First-principles data

We ran r²SCAN on orthorhombic ordered AgTe₀.₅S₀.₅ (#36) and found that its volume of the conventional unit cell (16 atoms) is 398.7 Å³.

We ran HSE on orthorhombic Sr₂LaH₅O (#44) and found that its unit cell volume (18 atoms) is 290.9 Å³.